{"formula": "ordered Ga₀.₂Al₀.₈P", "sg": "Imm2", "xc": "DFT (r2SCAN)", "remark": "signs depend on the cell's orientation", "Pockels coefficient r13 [pm/V]": -0.94, "Pockels coefficient r51 [pm/V]": -0.90, "Pockels coefficient r42 [pm/V]": 0.87, "Pockels coefficient r23 [pm/V]": 0.87, "Pockels coefficient r33 [pm/V]": -0.04}
{"formula": "Y-Cu-In compound Y₂Cu₃In", "sg": "Fmmm", "xc": "DFT (r2SCAN)", "cell volume per atom [A^3/atom]": 20.2}
{"formula": "Ca-Tl-Pb compound Ca₄TlPb₃", "sg": "P4/mmm", "xc": "DFT (r2SCAN)", "number of electrons in occupied 6s states per Tl atom": 1.7, "Tl 6s-band center vs. E_F (occupied states) [eV]": -6.73, "number of electrons in occupied 6p states per Tl atom": 2.6, "Tl 6p-band center vs. E_F (occupied states) [eV]": -1.65, "number of electrons in occupied 6s states per Pb atom": 1.8, "Pb 6s-band center vs. E_F (occupied states) [eV]": -8.60}
{"formula": "La₂CBr₂", "sg": "P3̄m1", "xc": "r2SCAN+D4", "cell volume per atom [A^3/atom]": 28.6}
{"formula": "magnesium lutetium bismuth oxide Mg₂LuBiO₆", "sg": "R3", "xc": "HSEsol", "computed band-gap energy [eV]": 3.54}
{"formula": "ordered Sc₂Se₀.₅S₂.₅", "sg": "C2/m", "case": "S vacancy, Wyckoff position 4i (0.34, 0, 0.67), at the chemical potential limit that most favours the defect", "xc": "r2SCAN with HSE06 band edges", "remark": "further charges may be stable", "defect formation energy E^f for a mid-gap Fermi level [eV]": -0.91}
{"formula": "Cr-Co-Ni compound CrCo₃Ni", "sg": "P1̄", "xc": "DFT (r2SCAN)", "principal EFG component V_zz at the Cr site [×10²¹ V/m²]": 0.90, "EFG asymmetry (Cr)": 0.33, "Cr quadrupolar coupling magnitude [MHz]": 3.28, "highest pure quadrupole resonance frequency of chromium [MHz]": 1.67, "principal EFG component V_zz at the Ni site [×10²¹ V/m²]": -1.18, "EFG asymmetry (Ni)": 0.12}
{"formula": "platinum tin bismuth selenide PtSn₂Bi₂Se₂", "sg": "C2/m", "xc": "r2SCAN+rVV10", "incompressibility [GPa]": 35}